RbBiCdF6 in P-6
functional: r²SCAN
volume of the conventional unit cell (9 atoms): 129.1 Å³

Hf5Sn3 in P6_3/mcm
functional: PET-OMat (a learned potential that was trained on PBE), at its own relaxed structure and not DFT's
unit-cell volume: 353.4 Å³
number of formula units Z: 2